Simulation summary

Sc2FeCoGa4 in Pm | r2SCAN | average net Bader charge per Sc atom 1.54 e | average net Bader charge per Fe atom -0.45 e | average net Bader charge per Co atom -0.69 e | average net Bader charge per Ga atom -0.48 e
Sr11Cd6Sb12 in C2/m | r2SCAN+rVV10 | hole eff. mass (b direction) 0.13 m_e | mh at 24° to the (001) plane normal 0.62 m_e | m*h (6° off [10−1]) 1.8 m_e
Li2ZnSnS4 in I-4 | r2SCAN | ionisation energy of a hydrogen-like donor 116.5 meV | orbit radius of a donor electron in the hydrogenic model 8.4 Å | static relative permittivity εr screening a point charge 7.4
SrY4Mg5 in P4/mmm | r2SCAN | elastic shear modulus 22.9 GPa | tensile modulus 57.1 GPa | transverse contraction ratio 0.25 | D_calc 3.20 g cm⁻³ | bulk modulus (K) 37.6 GPa | universal elastic anisotropy index 2.1
KCaMnCl6 in C2/c | r2SCAN + SOC | orbital contribution to the Mn magnetic moment with spins oriented along [1 0 −0.39] -0.010 Bohr magnetons
LaCu3S3 in P-31m | r2SCAN | phonon cutoff frequency 328 cm⁻¹ | mean vibrational frequency 167 cm⁻¹ | Debye temperature from the mean phonon frequency 321 K | max. phononic bandgap width 49 cm⁻¹ | ZPVE 31.1 meV atom⁻¹ | specific heat cv at 298 K 0.384 J/g·K
LaAg4In in F-43m | LDA | average volume per atom 20.0 Å³ per atom
ordered Mg0.5Cd0.5Se0.5S0.5 in P3m1 | r2SCAN+rVV10 | band gap pressure coefficient 58.0 meV/GPa | calculated V(dE_g/dV) -3.30 eV | calculated change in the smallest direct energy gap per unit volumetric strain -3.30 eV | bulk modulus (K) 56.8 GPa